{"formula": "Mo3Se4S2", "sg": "P3m1", "xc": "r2SCAN+rVV10 and r2SCAN", "dimensionless Fröhlich hole–phonon coupling constant": 0.030, "binding energy E_pol of a hole polaron [meV]": 1.1, "hole polaron effective mass [m0]": 1.0}
{"formula": "tetragonal AgAlGeSe₄", "sg": "I4̄", "xc": "r2SCAN+rVV10 and r2SCAN", "dimensionless Fröhlich hole–phonon coupling constant": 1.02, "binding energy E_pol of a hole polaron [meV]": 29, "hole polaron effective mass [m0]": 1.3, "mean energy of the longitudinal polar phonons [meV]": 27}
{"formula": "hexagonal lanthanum magnesium hexaaluminate", "sg": "P6₃mc", "xc": "DFT-r2SCAN", "dimensionless Fröhlich hole–phonon coupling constant": 4.98, "binding energy E_pol of a hole polaron [meV]": 406, "mean energy of the longitudinal polar phonons [meV]": 77}
{"formula": "double perovskite strontium magnesium molybdate", "sg": "I4/m", "xc": "DFT-r2SCAN", "dimensionless Fröhlich hole–phonon coupling constant": 4.58, "binding energy E_pol of a hole polaron [meV]": 339, "mean energy of the longitudinal polar phonons [meV]": 69}